Calculated properties

Ca2 P1 Zn1 in Amm2 | r²SCAN | energy above the ground-state hull 108 meV per atom | atomisation energy per atom 3.10 eV atom⁻¹ | N(E_F) 0.23 per eV per atom | bare Sommerfeld coefficient 2.12 mJ/(mol K²) | mass per unit volume 3.13 g/cc
Nb14 Pd1 W1 in Cmmm | r²SCAN | energy above the ground-state hull 21 meV per atom | atomisation energy per atom 6.43 eV atom⁻¹ | N(E_F) 0.94 per eV per atom | bare Sommerfeld coefficient 35.4 mJ/(mol K²) | mass per unit volume 9.37 g/cc | E_form (SOC) -0.043 eV atom⁻¹
Al2 Hf1 Pd3 in P-3m1 | r²SCAN | energy above the ground-state hull 35 meV per atom | atomisation energy per atom 5.14 eV atom⁻¹ | N(E_F) 0.39 per eV per atom | bare Sommerfeld coefficient 5.52 mJ/(mol K²) | mass per unit volume 9.77 g/cc | E_form (SOC) -0.830 eV atom⁻¹
Mn1 Ni3 in Cmmm | r²SCAN | energy above the ground-state hull 92 meV per atom | atomisation energy per atom 4.41 eV atom⁻¹ | N(E_F) 0.68 per eV per atom | bare Sommerfeld coefficient 6.40 mJ/(mol K²) | mass per unit volume 8.51 g/cc
Fe2AlGe in Fm-3m | r²SCAN | energy above the ground-state hull 198 meV per atom | atomisation energy per atom 4.17 eV atom⁻¹ | N(E_F) 0.56 per eV per atom | bare Sommerfeld coefficient 5.28 mJ/(mol K²) | mass per unit volume 7.49 g/cc
Ba2CeUSe6 in P21/c | r²SCAN+rVV10 | energy above the ground-state hull 5 meV per atom | atomisation energy per atom 5.12 eV atom⁻¹ | N(E_F) 0.61 per eV per atom | bare Sommerfeld coefficient 14.3 mJ/(mol K²) | mass per unit volume 5.88 g/cc | E_form (SOC) -2.024 eV atom⁻¹
Al4 Ba5 Bi5 in P4nc | r²SCAN+rVV10 | energy above the ground-state hull 56 meV per atom | atomisation energy per atom 3.54 eV atom⁻¹ | N(E_F) 0.55 per eV per atom | bare Sommerfeld coefficient 18.1 mJ/(mol K²) | mass per unit volume 6.32 g/cc | E_form (SOC) -0.765 eV atom⁻¹
Ir2 Sc1 Ti1 in P4/mmm | r²SCAN | energy above the ground-state hull 74 meV per atom | atomisation energy per atom 6.70 eV atom⁻¹ | N(E_F) 0.88 per eV per atom | bare Sommerfeld coefficient 8.28 mJ/(mol K²) | mass per unit volume 12.59 g/cc | E_form (SOC) -0.953 eV atom⁻¹
Cu4 Pr3 Sn4 in Immm | r²SCAN (remark: 4f levels left out) | energy above the ground-state hull 0.0 meV per atom | N(E_F) 0.21 per eV per atom | bare Sommerfeld coefficient 5.4 mJ/(mol K²) | mass per unit volume 7.84 g/cc | E_form (SOC) -0.574 eV atom⁻¹
6H-BaRuO3 in P63/mmc | r²SCAN | energy above the ground-state hull 0.0 meV per atom | atomisation energy per atom 5.42 eV atom⁻¹ | N(E_F) 0.24 per eV per atom | bare Sommerfeld coefficient 2.85 mJ/(mol K²) | mass per unit volume 7.07 g/cc
Sc1 Sn2 Zr3 in P-4m2 | r²SCAN | energy above the ground-state hull 69 meV per atom | atomisation energy per atom 5.13 eV atom⁻¹ | N(E_F) 0.50 per eV per atom | bare Sommerfeld coefficient 7.14 mJ/(mol K²) | mass per unit volume 6.65 g/cc | E_form (SOC) -0.528 eV atom⁻¹
Ba6Ag5 in Immm | r²SCAN | energy above the ground-state hull 38 meV per atom | atomisation energy per atom 2.62 eV atom⁻¹ | N(E_F) 0.94 per eV per atom | bare Sommerfeld coefficient 24.3 mJ/(mol K²) | mass per unit volume 5.56 g/cc
Ga1 In1 Sr1 in C2/m | r²SCAN | energy above the ground-state hull 55 meV per atom | atomisation energy per atom 2.90 eV atom⁻¹ | N(E_F) 0.24 per eV per atom | bare Sommerfeld coefficient 1.71 mJ/(mol K²) | mass per unit volume 5.66 g/cc
Fe1 Sn2 Zr6 in P-62m | r²SCAN | energy above the ground-state hull 25 meV per atom | atomisation energy per atom 5.42 eV atom⁻¹ | N(E_F) 0.96 per eV per atom | bare Sommerfeld coefficient 20.25 mJ/(mol K²) | mass per unit volume 7.19 g/cc | E_form (SOC) -0.385 eV atom⁻¹
Cu1 Ga1 Sc4 Zn2 in R-3m | r²SCAN | energy above the ground-state hull 11 meV per atom | atomisation energy per atom 3.67 eV atom⁻¹ | N(E_F) 0.66 per eV per atom | bare Sommerfeld coefficient 12.40 mJ/(mol K²) | mass per unit volume 5.08 g/cc
Ac1 Cd1 Pd4 in F-43m | r²SCAN | energy above the ground-state hull 9 meV per atom | atomisation energy per atom 4.14 eV atom⁻¹ | N(E_F) 0.47 per eV per atom | bare Sommerfeld coefficient 6.60 mJ/(mol K²) | mass per unit volume 10.89 g/cc | E_form (SOC) -0.646 eV atom⁻¹